Ru$_2$Si in Pnma, no. 62 by r2SCAN meta-GGA -> interband ε2 (0.5 eV) 71, interband ε2 (0.75 eV) 61, interband ε2 (1 eV) 44, interband ε2 (1.25 eV) 42, interband ε2 (1.5 eV) 41, interband ε2 (2 eV) 32
Ca$_2$IrCuAl$_4$ in Amm2, no. 38 by r2SCAN meta-GGA -> interband ε2 (3 eV) 12, interband ε2 (5 eV) 5.1
Ti$_2$Zn$_2$Al$_7$ in C2/m, no. 12 by r2SCAN meta-GGA -> interband ε2 (3 eV) 19, interband ε2 (5 eV) 10
BaAu12Ga6 in R-3m by r2SCAN meta-GGA -> interband ε2 (0.5 eV) 120, interband ε2 (0.75 eV) 77, interband ε2 (1 eV) 59, interband ε2 (1.25 eV) 41, interband ε2 (1.5 eV) 27, interband ε2 (2 eV) 15
CaLaAl$_2$ in Amm2, no. 38 by r2SCAN meta-GGA -> interband ε2 (3 eV) 6.3, interband ε2 (5 eV) 6.9
YAg4Al2 in I4/mmm by r2SCAN meta-GGA -> interband ε2 (0.5 eV) 65, interband ε2 (0.75 eV) 46, interband ε2 (1 eV) 32, interband ε2 (1.25 eV) 26, interband ε2 (1.5 eV) 20, interband ε2 (2 eV) 16
Ti$_2$Ni$_2$Pt$_2$ZnAl in P$\bar{4}$m2, no. 115 by r2SCAN meta-GGA -> interband ε2 (3 eV) 19, interband ε2 (5 eV) 7.4
BaPdSn$_2$Si in I4mm, no. 107 by r2SCAN meta-GGA -> interband ε2 (0.5 eV) 63, interband ε2 (0.75 eV) 41, interband ε2 (1 eV) 31, interband ε2 (1.25 eV) 14, interband ε2 (1.5 eV) 13, interband ε2 (2 eV) 20
Ag3Al in Imm2 by r2SCAN meta-GGA -> interband ε2 (0.5 eV) 59, interband ε2 (0.75 eV) 27, interband ε2 (1 eV) 16, interband ε2 (1.25 eV) 14, interband ε2 (1.5 eV) 16, interband ε2 (2 eV) 12
TaNi$_6$Al in P6$_3$/mmc, no. 194 by r2SCAN meta-GGA -> interband ε2 (3 eV) 21, interband ε2 (5 eV) 9.4
PdCuAuAl in F-43m by r2SCAN meta-GGA -> interband ε2 (3 eV) 4.3, interband ε2 (5 eV) 5.3
CaYCu$_3$ in Cmcm, no. 63 by r2SCAN meta-GGA -> interband ε2 (3 eV) 7.0, interband ε2 (5 eV) 3.7
LiThPt$_2$Ga$_2$ in P$\bar{3}$m1, no. 164 by r2SCAN meta-GGA -> interband ε2 (3 eV) 9.2, interband ε2 (5 eV) 8.2
FeZn2Al in I4/mmm by r2SCAN meta-GGA -> interband ε2 (3 eV) 25, interband ε2 (5 eV) 13
Y2Ru3Ga in R-3m by r2SCAN meta-GGA -> interband ε2 (3 eV) 14, interband ε2 (5 eV) 7.1
SrZrNi$_2$As$_2$ in P6$_3$/mmc, no. 194 by r2SCAN meta-GGA -> interband ε2 (3 eV) 8.7, interband ε2 (5 eV) 7.8
Ca$_6$Ag$_5$Al in Immm, no. 71 by r2SCAN meta-GGA -> interband ε2 (3 eV) 5.5, interband ε2 (5 eV) 3.4
Sc$_2$Mg$_5$In in Amm2, no. 38 by r2SCAN meta-GGA -> interband ε2 (3 eV) 11, interband ε2 (5 eV) 4.9
ordered MgIn$_{3.75}$Ga$_{0.25}$ in P4/mmm, no. 123 by r2SCAN meta-GGA -> interband ε2 (0.5 eV) 201, interband ε2 (0.75 eV) 155, interband ε2 (1 eV) 106, interband ε2 (1.25 eV) 55, interband ε2 (1.5 eV) 30, interband ε2 (2 eV) 13
permingeatite (Cu$_3$SbSe$_4$) by r2SCAN meta-GGA -> interband ε2 (3 eV) 8.1, interband ε2 (5 eV) 5.4
Fe$_4$Rh$_3$ in I4/mmm, no. 139 by r2SCAN meta-GGA -> interband ε2 (0.5 eV) 43, interband ε2 (0.75 eV) 42, interband ε2 (1 eV) 40, interband ε2 (1.25 eV) 40, interband ε2 (1.5 eV) 34, interband ε2 (2 eV) 26
CoS in P4/nmm by r2SCAN+rVV10 -> interband ε2 (0.5 eV) 15, interband ε2 (0.75 eV) 7.9, interband ε2 (1 eV) 6.1, interband ε2 (1.25 eV) 8.3, interband ε2 (1.5 eV) 13, interband ε2 (2 eV) 16
IrPd4Al5 in P4/mmm by r2SCAN meta-GGA -> interband ε2 (3 eV) 8.5, interband ε2 (5 eV) 5.8
PrFe$_2$Ge$_2$ in I4/mmm, no. 139 by r2SCAN meta-GGA -> interband ε2 (0.5 eV) 29, interband ε2 (0.75 eV) 25, interband ε2 (1 eV) 28, interband ε2 (1.25 eV) 28, interband ε2 (1.5 eV) 21, interband ε2 (2 eV) 13
Zr2NiCu3Si4 in P-4m2 by r2SCAN meta-GGA -> interband ε2 (3 eV) 15, interband ε2 (5 eV) 10
FeVSe$_2$ in P$\bar{4}$m2, no. 115 by r2SCAN+rVV10 -> interband ε2 (3 eV) 11, interband ε2 (5 eV) 5.8
YAg$_3$ in I4/mmm, no. 139 by r2SCAN meta-GGA -> interband ε2 (0.5 eV) 62, interband ε2 (0.75 eV) 44, interband ε2 (1 eV) 34, interband ε2 (1.25 eV) 15, interband ε2 (1.5 eV) 7.5, interband ε2 (2 eV) 9.2
CrGaAl in P4$_2$/mmc, no. 131 by r2SCAN meta-GGA -> interband ε2 (0.5 eV) 19, interband ε2 (0.75 eV) 7.8, interband ε2 (1 eV) 5.2, interband ε2 (1.25 eV) 6.5, interband ε2 (1.5 eV) 8.2, interband ε2 (2 eV) 14
SrY$_2$Si$_6$ in P6/mmm, no. 191 by r2SCAN meta-GGA -> interband ε2 (3 eV) 6.9, interband ε2 (5 eV) 8.7
MgAg$_2$Ga$_2$ in I4/mmm, no. 139 by r2SCAN meta-GGA -> interband ε2 (0.5 eV) 98, interband ε2 (0.75 eV) 59, interband ε2 (1 eV) 29, interband ε2 (1.25 eV) 15, interband ε2 (1.5 eV) 12, interband ε2 (2 eV) 17
RhSn$_4$ in I4$_1$/acd, no. 142 by r2SCAN meta-GGA -> interband ε2 (3 eV) 19, interband ε2 (5 eV) 7.1
ordered Hf$_{0.2}$Zr$_{0.8}$Co in P4/mmm, no. 123 by r2SCAN meta-GGA -> interband ε2 (3 eV) 19, interband ε2 (5 eV) 12